First-principles data

compound, space group, functional, spectral position of the reflectivity minimum [nm], minimum reflectance of the dip [%]
tetragonal GaIr2TiCa, I-4m2, r2SCAN, 410, 43
cubic BiZnPt, F-43m, r2SCAN, 710, 49